First-principles data

We ran DD-PBE0+SOC on Cs4Na2Li2Te3Se (Fmm2) and found that its theoretical electronic band gap is 3.3 eV.
When Cs2CaI3Br (Immm) is calculated with HSE06 hybrid DFT, the theoretical smallest valence-to-conduction band separation at the same k-point is 5.16 eV, the theoretical band-gap energy (incl. SOC) is 4.83 eV and the theoretical spin-orbit-corrected direct band-gap energy is 4.83 eV.
When holes in TiSe5 (Cmcm) is calculated with HSE06 + spin-orbit coupling, the peak thermoelectric power factor per relaxation time at room temperature is 9.9 ×10¹⁰ W/(m K² s), the peak thermoelectric power factor per relaxation time at 600 K is 16 ×10¹⁰ W/(m K² s) and the peak thermoelectric power factor per relaxation time at 900 K is 24 ×10¹⁰ W/(m K² s).
When HfTiIr (Imma) is calculated with r2SCAN meta-GGA, the ε′(633 nm) is 0.29 and the imaginary part of the dielectric function at 633 nm is 26.
When HfPtAu (P4/mmm) is calculated with r2SCAN meta-GGA, the density of states at the Fermi level with spin-orbit coupling is 0.34 per eV per atom.
When BaFeSi3 (I4mm) is calculated with r2SCAN meta-GGA, the worst-axis ρ_0λ is 27.8 ×10⁻¹⁶ Ω m² and the degree of spin polarization of the current is 29 %.
We ran r2SCAN meta-GGA on Ni2Pt6Ge (C2/m) and found that its formation energy per atom is -0.2 eV atom⁻¹.
We ran MACE-MPA-0 (machine-learned potential) on Mg3Y6CuNi2 (Cmmm) and found that its formation energy per atom is -0.2 eV atom⁻¹.
When CrIrO4 (Cmmm) is calculated with r2SCAN+U, the G-modulus is 113 GPa and the Young's modulus E is 293 GPa.
When Rh2CuSn2 (Pmma) is calculated with r2SCAN meta-GGA, the worst-axis ρ_0λ is 20.8 ×10⁻¹⁶ Ω m².
We ran r2SCAN+rVV10 on SrZr4Te8 (C2/m) and found that its DOS at the Fermi level is 0.42 per eV per atom.
When HfMn12 (C2) is calculated with r2SCAN meta-GGA, the Hf 5d orbital occupancy per atom is 3.3, the centroid of the occupied Hf 5d PDOS (E_F = 0) is -2.03 eV, the Mn 3d orbital occupancy per atom is 5.6 and the centroid of the occupied Mn 3d PDOS (E_F = 0) is -3.31 eV.
When Y2Pd5Pt5 (Pmmm) is calculated with r2SCAN meta-GGA, the Y 4d orbital occupancy per atom is 1.7, the centroid of the occupied Y 4d PDOS (E_F = 0) is -3.01 eV, the Pd 4d orbital occupancy per atom is 9.3, the centroid of the occupied Pd 4d PDOS (E_F = 0) is -2.99 eV, the Pt 5d orbital occupancy per atom is 9.0 and the centroid of the occupied Pt 5d PDOS (E_F = 0) is -3.36 eV.
We ran r2SCAN meta-GGA on DyMn6Sn6 (P6/mmm) and found that its average volume per atom is 19 Å3/atom.
When NaB3H8 (Pmn21) is calculated with r2SCAN+rVV10, the theoretical electronic band gap is 6.1 eV.
When ZrPd9Sn2 (P4/mmm) is calculated with r2SCAN meta-GGA, the average volume per atom is 16 Å3/atom.
We ran HSE06 hybrid DFT on RbLiBa2Th4CO3F12 (C2/m) and found that its theoretical electronic band gap is 3.0 eV.
We ran r2SCAN meta-GGA on TmCoSi (Pnma) and found that its minimum cobalt–silicon bond distance d_min is 2.38 angstrom and its minimum thulium–cobalt bond distance d_min is 2.80 angstrom.
We ran HSE06 hybrid DFT on TlSmTe2 (R-3m) and found that its optical dielectric constant is 8.78, its real part of the refractive index is 2.96, its refractive index anisotropy (Δn) is 0.056, its sub-bandgap reflectance is 0.245 and its electronic polarizability is 24.2 Å³ per formula unit.
When Y8CN3 (R-3m) is calculated with r2SCAN+rVV10 (remark: metallic, and in good metals electrons carry most of the heat), the Pugh's ratio B/G is 2.82, the longitudinal wave speed c_L is 4.83 km/s, the speed of sound (transverse waves) is 2.37 km/s, the average sound velocity is 2.66 km/s, the θ_D is 285 K and the minimal lattice thermal conductivity (k_min) is 0.69 W m-1 K-1.
We ran WC on Li10CuAgO8 (C2/m) and found that its average volume per atom is 10 Å3/atom.
When FeAuI4 (I-4) is calculated with r2SCAN+U+rVV10, the Curie-Weiss temperature θ_CW is -175 K.
We ran r2SCAN meta-GGA on the (20-1) surface of Cu2B2SeS3 (C2) (ending in S over B, from the bulk band edges) and found that its surface IP is 5.5 eV.
When Cs2RbMn2Br7 (I4/mmm) is calculated with r2SCAN+U+rVV10, the EFG tensor eigenvalue V_zz for Cs is -0.78 ×10²¹ V/m², the EFG asymmetry parameter η at the Cs site is 0.00, the modulus of the cesium nuclear quadrupole coupling e²Qq/h is 0.065 MHz, the position of the highest-frequency peak in the cesium NQR spectrum is 0.014 MHz, the EFG tensor eigenvalue V_zz for Rb is 0.36 ×10²¹ V/m² and the EFG asymmetry parameter η at the Rb site is 0.00.